DFT-r2SCAN predicts that Sr$_2$Rh$_5$Zn$_{12}$ (R$\bar{3}$m) has a Fermi-level density of states of 0.67 per eV per atom.